Task: estimate the r²SCAN result for RhGaSn (F-43m, cubic).
Answer: calculated energy gap 0.0 eV

Task: estimate the mBEEF result for TiW<sub>2</sub> (I4/mmm, tetragonal).
Answer: electronic DOS in a window of about ±0.4 eV centered on the Fermi energy 0.963 states/eV per atom

Q: What does r2SCAN with spin–orbit coupling give for p-type conduction in Ag<sub>3</sub>VSeS<sub>3</sub> (R3m, rhombohedral) (remark: The undoped crystal's own electrons and holes change the coefficient by 10 μV/K or more up to 10¹⁸ per cm³ at 600 K and up to 10¹⁹ at 900 K, and the second set's often at heavier doping and lower temperature too. Those values hang on the gap, and on giving electrons and holes the same relaxation time. r2SCAN usually makes a gap too narrow. HSE06 gives these bands a gap of 1.67 eV)?
A: The (S²σ/τ)_max at T = 300 K is 16 ×10¹⁰ W/(m K² s), the (S²σ/τ)_max at T = 600 K is 41 ×10¹⁰ W/(m K² s) and the (S²σ/τ)_max at T = 900 K is 62 ×10¹⁰ W/(m K² s).

Q: What does MS-PBEl give for Sc6IrCo5 (Cmmm) (+4.5% uniaxial strain along [001]) (remark: doubtful)?
A: The highest spin moment of any atom is 1.007 μ_B.